Calculations on U₃Co₂Si₇ (Cmmm, no. 65) with r2SCAN yield a unit cell volume of 392.9 Å³ and a number of atoms in the cell of 24.
Calculations on K₃CeAs₂S₈ (P2₁/c, no. 14) with PBEsol yield a cell volume V (56 atoms) of 1533 Å³ and a volume per atom of 27.37 Å³.
With r2SCAN, we obtain for ReOsPt₂Ag₂ (P2/m, no. 10) a volume of the conventional unit cell of 185.3 Å³, a number of atoms in the cell of 12 and a volume per atom of 15.44 Å³.
With r2SCAN, we obtain for CaAg₆Pb₂ (P4/mmm, no. 123) a volume of the unit cell of 200.2 Å³, a number of formula units Z of 1 and a volume per atom of 22.25 Å³.
With r2SCAN+rVV10, we obtain for MnNb₃S₆ (P6₃22, no. 182) a cell volume of 362.2 Å³ and a number of atoms in the cell of 20.
Calculations on CaAl₆ (Pm3̄m, no. 221) with MACE-MPA-0 (machine-learned potential) yield a unit cell volume of 233.6 Å³ and a number of formula units Z of 1.
Calculations on InGa₄P₂Bi₃ (I4̄m2, no. 119) with PBEsol yield a unit cell volume of 555.6 Å³ and a number of atoms in the cell of 20.
With r2SCAN, we obtain for BaGaBi₂ (I4/mmm, no. 139) a unit-cell volume (16 atoms) of 541.0 Å³.
With SevenNet-l3i5 (machine-learned potential), we obtain for alpha-ZrCr₂ a conventional cell volume of 364.8 Å³ and a number of formula units Z of 8.
Calculations on Ba₃HfTi₂N₆ (Cmce, no. 64) with r2SCAN yield a volume of the unit cell (96 atoms) of 1781 Å³ and a volume per atom of 18.55 Å³.
Calculations on YSc₂Al₂N₅ (R3̄m, no. 166) with MACE-MPA-0 (machine-learned potential) yield a unit-cell volume (hexagonal axes) of 326.9 Å³ and a number of atoms in the cell of 30.
With PBEsol, we obtain for GaYN2 (P-4m2) a unit cell volume (Z = 1) of 57.83 Å³ and a volume per atom of 14.46 Å³.